Task: estimate the DFT (PBEsol) result for Mo2GeSi (space group Fm-3m) (on the lattice of Ru2GeSi).
Answer: electronic DOS in a window of about ±0.2 eV centered on the Fermi energy 1.027 states/eV per atom, Fermi-surface average of v<sub>F</sub> 4.787 10⁵ m/s, highest spin moment of any atom 0.000 μ_B, direction-averaged Drude plasma frequency 8.388 eV and mean ρ<sub>0</sub> × λ over crystal directions 4.068 10⁻¹⁶ Ω m²

Task: estimate the DFT (PBEsol) result for RhAl3 (space group Pm-3m).
Answer: electronic DOS in a window of about ±0.2 eV centered on the Fermi energy 0.309 states/eV per atom, Fermi-surface average of v<sub>F</sub> 6.261 10⁵ m/s, G<sub>H</sub> 52.19 GPa, E<sub>Hill</sub> 140.1 GPa, elastic constant C<sub>11</sub> 216.4 GPa and elastic constant C<sub>12</sub> 112.8 GPa

Q: What does PBE+SOC give for Rb (space group Im-3m) (-1.6% biaxial strain in the (001) plane)?
A: The electronic DOS in a window of about ±0.2 eV centered on the Fermi energy is 0.764 states/eV per atom, the Fermi-surface average of v<sub>F</sub> is 8.041 10⁵ m/s, the direction-averaged Drude plasma frequency is 4.327 eV, the bare in-plane plasma frequency ω<sub>p</sub>,ab is 4.331 eV, the ω<sub>p</sub> ∥ c is 4.317 eV and the mean ρ<sub>0</sub> × λ over crystal directions is 22.16 10⁻¹⁶ Ω m².
When unstrained Rb (Im-3m) is measured, the plasma energy is 3.65 eV (from optical plasma edge, core polarisation neglected).

Task: estimate the r2SCAN meta-GGA result for orthorhombic NbWC (space group Pmn2<sub>1</sub>).
Answer: electronic DOS in a window of about ±0.2 eV centered on the Fermi energy 0.428 states/eV per atom, G<sub>H</sub> 158.0 GPa, E<sub>Hill</sub> 402.5 GPa, direction-averaged Drude plasma frequency 5.243 eV, mean ρ<sub>0</sub> × λ over crystal directions 10.84 10⁻¹⁶ Ω m² and ν<sub>VRH</sub> 0.274

Q: What does r2SCAN meta-GGA give for AlB2-type YB<sub>2</sub>?
A: The electronic DOS in a window of about ±0.2 eV centered on the Fermi energy is 0.286 states/eV per atom, the Fermi-surface average of v<sub>F</sub> is 6.517 10⁵ m/s, the direction-averaged Drude plasma frequency is 5.216 eV, the bare in-plane plasma frequency ω<sub>p</sub>,ab is 5.405 eV, the ω<sub>p</sub> ∥ c is 4.815 eV and the mean ρ<sub>0</sub> × λ over crystal directions is 12.20 10⁻¹⁶ Ω m².

Q: What does MS2 give for theta-TaN?
A: The electronic DOS in a window of about ±0.2 eV centered on the Fermi energy is 0.028 states/eV per atom.

Q: What does DFT-LDA give for cubic WNb (space group Pm-3m)?
A: The electronic DOS in a window of about ±0.2 eV centered on the Fermi energy is 0.528 states/eV per atom and the Fermi-surface average of v<sub>F</sub> is 8.960 10⁵ m/s.

Task: estimate the DFT (PBE) result for L12 Pt<sub>3</sub>In (space group Pm-3m).
Answer: electronic DOS in a window of about ±0.2 eV centered on the Fermi energy 0.794 states/eV per atom and Fermi-surface average of v<sub>F</sub> 3.772 10⁵ m/s

Task: estimate the optB88-vdW result for CsCl-type MgRh (space group Pm-3m) (remark: doubtful).
Answer: electronic DOS in a window of about ±0.2 eV centered on the Fermi energy 0.611 states/eV per atom and Fermi-surface average of v<sub>F</sub> 5.981 10⁵ m/s

Q: What does DFT (PBEsol) give for tetragonal CdZn<sub>2</sub>O<sub>3</sub> (space group I4/mmm) (remark: doubtful)?
A: The electronic DOS in a window of about ±0.2 eV centered on the Fermi energy is 0.013 states/eV per atom.

Q: What does DFT (PBE) give for tetragonal NbMo<sub>2</sub> (space group I4/mmm)?
A: The electronic DOS in a window of about ±0.2 eV centered on the Fermi energy is 0.504 states/eV per atom and the Fermi-surface average of v<sub>F</sub> is 7.375 10⁵ m/s.

Task: estimate the DFT-LDA result for shandite-type Ni<sub>3</sub>Sn<sub>2</sub>S<sub>2</sub> (+1.5% biaxial strain in (0001), no Poisson relaxation).
Answer: electronic DOS in a window of about ±0.2 eV centered on the Fermi energy 0.503 states/eV per atom, strain energy E<sub>s</sub> 4.191 meV atom⁻¹ and mean in-plane stress σ<sub>∥</sub> (positive = tensile) 2.784 GPa

Q: What does PW91 give for rutile IrO<sub>2</sub> (biaxially strained by +1.6% in the (001) plane)?
A: The electronic DOS in a window of about ±0.2 eV centered on the Fermi energy is 0.498 states/eV per atom.

Q: What does SCC-DFTB (tight binding) give for face-centered cubic Ag (pressure: 4.5 GPa)?
A: The electronic DOS in a window of about ±0.2 eV centered on the Fermi energy is 0.326 states/eV per atom and the Fermi-surface average of v<sub>F</sub> is 11.88 10⁵ m/s.

Task: estimate the DFT (PBE) result for L10 PtZn.
Answer: electronic DOS in a window of about ±0.2 eV centered on the Fermi energy 0.223 states/eV per atom, Fermi-surface average of v<sub>F</sub> 10.80 10⁵ m/s, G<sub>H</sub> 63.71 GPa, E<sub>Hill</sub> 170.4 GPa, elastic constant C<sub>11</sub> 286.7 GPa and elastic constant C<sub>12</sub> 98.11 GPa

Q: What does DFT (PBE) give for tetragonal ScAu<sub>2</sub> (space group I4/mmm)?
A: The electronic DOS in a window of about ±0.2 eV centered on the Fermi energy is 0.373 states/eV per atom and the Fermi-surface average of v<sub>F</sub> is 5.650 10⁵ m/s.